r²SCAN+rVV10 predicts that C2H6ClCuN7 (P21/c) has a net magnetic moment of 0.00 μB/atom.

r2SCAN gives cubic NO3Ti4 (#221) a net magnetic moment of 0.03 μB/atom.